First-principles data

Task: estimate the DFT-r2SCAN result for half-Heusler lithium zinc arsenide (space group F-43m).
Answer: conduction-band density-of-states effective mass 0.093 mₑ, effective density of states for electrons at room temperature 7.1e+17 per cm³, CB1–CB2 separation 2.27 eV, hole effective mass 0.35 mₑ, valence-band density-of-states effective mass 1.2 mₑ and 300 K effective density of valence-band states N_V 3.4e+19 per cm³

Task: estimate the r2SCAN+rVV10 result for RbTl3I4 (space group Cmmm).
Answer: conduction-band effective mass 0.35 mₑ

Q: What does DFT-r2SCAN give for MnRuIrAl (space group F-43m)?
A: The Drude plasma energy ħΩ_p is 3.84 eV, the square root of the mean-square Fermi velocity is 3.91 ×10⁵ m/s and the figure of merit ρ_0λ is 13.8 ×10⁻¹⁶ Ω m².

Q: What does r2SCAN+U give for Ca₂CoMoO₆ (space group P2₁/c)?
A: The incompressibility is 154 GPa.

Task: estimate the r2SCAN+rVV10 result for Y₈PtTe₄Se₃ (space group R-3m).
Answer: imaginary part of the dielectric constant due to interband transitions at 0.5 eV 42, imaginary part of the dielectric constant due to interband transitions at 0.75 eV 31, imaginary part of the dielectric constant due to interband transitions at 1 eV 18, imaginary part of the dielectric constant due to interband transitions at 1.25 eV 11, imaginary part of the dielectric constant due to interband transitions at 1.5 eV 8.5 and imaginary part of the dielectric constant due to interband transitions at 2 eV 6.3

Task: estimate the DFT-r2SCAN result for FeRh₂Zn (space group P4/mmm).
Answer: reflectivity at 450 nm 62 %, reflectivity at 550 nm 62 %, reflectivity at 633 nm 63 % and reflectivity at 650 nm 63 %

Q: What does r2SCAN+rVV10 give for C₁₄H₃₂N₂O₈P₂ (space group P-1)?
A: The electric field gradient V_zz at P is -10.8 ×10²¹ V/m², the quadrupole asymmetry parameter for phosphorus is 0.30, the electric field gradient V_zz at N is -6.23 ×10²¹ V/m², the quadrupole asymmetry parameter for nitrogen is 0.29, the modulus of the nitrogen nuclear quadrupole coupling e²Qq/h is 3.08 MHz and the highest zero-field quadrupole resonance frequency of the N nuclei is 2.53 MHz.

Q: What does r2SCAN+rVV10 give for Sn₃TeSe₂ (space group Immm)?
A: The reflectivity at 450 nm is 67 %, the reflectivity at 550 nm is 70 %, the reflectivity at 633 nm is 64 % and the reflectivity at 650 nm is 64 %.

Q: What does r2SCAN + spin-orbit coupling give for Ca₅Mo₂N₇ (space group P-1) (remark: The undoped crystal's own electrons and holes change the coefficient by 10 μV/K or more up to 10¹⁸ per cm³ at 900 K, and the second set's often at heavier doping and lower temperature too. Those values hang on the gap, and on giving electrons and holes the same relaxation time. r2SCAN usually makes a gap too narrow. HSE06 gives these bands a gap of 2.20 eV; The holes are so heavy that they may hop rather than move in bands, which the calculation assumes)?
A: The intrinsic Seebeck coefficient at 900 K is -360 μV K⁻¹.

Q: What does DFT-HSE06 give for WNi₄ (space group I4/m)?
A: The N(E) within ~0.2 eV of E_F is 0.508 states/eV per atom.

Task: estimate the DFT-r2SCAN result for La3Fe2 (space group C2/m).
Answer: incompressibility 30 GPa

Task: estimate the r2SCAN+rVV10 result for NiH4I2O10·6H2O (space group P21/c).
Answer: nearest-neighbour bond length d(H–O) 0.97 Å, nearest-neighbour bond length d(I–O) 1.79 Å and nearest-neighbour bond length d(Ni–O) 2.04 Å

Q: What does r2SCAN+rVV10 and HSE06 give for Eu₄OBr₆ (space group P6₃mc) (remark: signs depend on the cell's orientation)?
A: The piezoelectric matrix element d15 (strain-charge form) is 1.4 pC/N, the piezoelectric matrix element d31 (strain-charge form) is 1.8 pC/N and the piezoelectric matrix element d33 (strain-charge form) is -4.6 pC/N.

Task: estimate the DFT-r2SCAN result for CaYGa₂Al₂ (space group P-3m1).
Answer: Fermi-level density of states 0.32 per eV per atom

Task: estimate the MACE-MPA-0+D3(BJ) (machine-learned potential) result for germanium tetrafluoride (GeF₄) (space group I-43m) (at a pressure of 6 GPa).
Answer: frequency of the lowest Γ-point optical mode (negative values denote imaginary frequencies) 172.7 cm-1

Q: What does DFT-HSE06 give for Sb₁₇S₂₇ (space group P1)?
A: The calculated band gap is 0.00 eV.